Calculated properties

Formula & Space group & Theory & Result \\
\hline
MgInAlO₄ & R3m & PET-OMat-S (machine-learned potential) & unit cell volume (hexagonal axes, 21 atoms) 242.1 Å³ \\
CuAl₆Ge₂ & P6̄2m & DFT (PBEsol) & unit cell volume (9 atoms) 147.1 Å³; volume per atom 16.34 Å³ \\
Nd₂FeCo₁₇Si₈ & Fmmm & DFT (PBE) & conventional cell volume (Z = 4) 1371 Å³ \\
Mg₂TiS₄ & Cmmm & DFT (r2SCAN) & volume of the conventional unit cell 271.3 Å³; number of atoms in the cell 14 \\
Li₂BaSnO₄ & I4̄2m & rigid-ion Morse (force field) & unit-cell volume (16 atoms) 222.4 Å³ \\
K3ErSi3O8(OH)2 & Pnma & DFT (r2SCAN) & volume of the unit cell (Z = 4) 1034 Å³ \\
CaAg2Ge2 & Fmmm & GAM & conventional cell volume (Z = 4) 445.7 Å³ \\
BaSn₂Cl₆ & C2/m & r2SCAN+rVV10 & volume of the unit cell (18 atoms) 536.9 Å³ \\
TaNbSi₃C₅ & P3m1 & BEEF-vdW & unit-cell volume (Z = 1) 120.4 Å³; volume per atom 12.04 Å³ \\
Ni₄Zn₃Al & I4/mmm & DFT (r2SCAN) & unit cell volume 185.9 Å³; number of atoms in the cell 16 \\
BaSnNb2O6 & P4/mmm & DFT (PBEsol) & cell volume 133.0 Å³; number of atoms in the cell 10; volume per atom 13.30 Å³ \\
TiTaAgAl₃ & Amm2 & PET-MAD-S 1.6 (machine-learned potential) & unit cell volume (Z = 2) 194.4 Å³; volume per atom 16.20 Å³ \\
Pt₃Pd & Cmmm & PET-OMAD-S (machine-learned potential) & unit cell volume 118.7 Å³; number of atoms in the cell 8; volume per atom 14.84 Å³ \\
fluorite-type magnesium fluoride & - & DFT (r2SCAN) & volume of the unit cell 118.0 Å³; number of formula units Z 4 \\
Ta7AsSe2 & P21/m & DFT (r2SCAN) & unit-cell volume 370.8 Å³; number of atoms in the cell 20; volume per atom 18.54 Å³ \\
SiSe₂ (silicon diselenide) & I4̄2d & DFT (PBEsol) & volume of the unit cell 305.2 Å³; number of atoms in the cell 12 \\